PET-OMat-S (machine-learned potential) predicts that Hg3STe2 (Imm2) has a unit cell volume (Z = 2) of 400.2 Å³ and a volume per atom of 33.35 Å³.
r²SCAN+rVV10 gives NbP2 (Immm) a volume of the conventional unit cell of 194.4 Å³ and a number of atoms in the cell of 12.
PBEsol predicts that Na2Au2Se3S (Amm2) has a unit-cell volume of 369.5 Å³ and a number of formula units Z of 2.
r²SCAN+rVV10 predicts that KTc2O2F9 (P2/c) has a unit cell volume of 376.3 Å³ and a number of atoms in the cell of 28.
MACE-MPA-0 (machine-learned potential) predicts that NiAl (R-3m) has a cell volume (hexagonal axes, Z = 3) of 74.73 Å³ and a volume per atom of 12.46 Å³.
PBEsol predicts that LaCuZr2O6 (P4/mmm) has a unit cell volume of 136.1 Å³ and a number of formula units Z of 1.
PBEsol gives Tc3Pt4B2 (R-3m) a volume of the conventional unit cell (hexagonal axes, 27 atoms) of 343.7 Å³.
r2SCAN gives Cr2CN (Ama2) a unit cell volume of 261.8 Å³, a number of formula units Z of 8 and a volume per atom of 8.182 Å³.
r2SCAN gives Li4Co2Al5 (Cmcm) a volume of the conventional unit cell (Z = 4) of 593.6 Å³ and a volume per atom of 13.49 Å³.
PBEsol predicts that Sc3Ta2N3O4 (I-4m2) has a conventional cell volume of 293.8 Å³ and a number of formula units Z of 2.
N12 predicts that ScNiAl2 (Cmcm) has a unit cell volume (16 atoms) of 248.9 Å³.
r2SCAN predicts that NiAu5 (C2/m) has a volume of the unit cell of 197.2 Å³, a number of atoms in the cell of 12 and a volume per atom of 16.43 Å³.
PBEsol gives ordered KZnAs0.5Sb0.5 (P-6m2) a unit cell volume (6 atoms) of 170.3 Å³.
r2SCAN predicts that Li4BeN2 (R-3m) has a unit cell volume (hexagonal axes, 21 atoms) of 194.0 Å³.
revTPSS gives δ′-Ti2N a volume of the conventional unit cell (Z = 4) of 150.3 Å³ and a volume per atom of 12.52 Å³.
AM05 gives AlTaO4 (I-4m2) a conventional cell volume (12 atoms) of 138.7 Å³.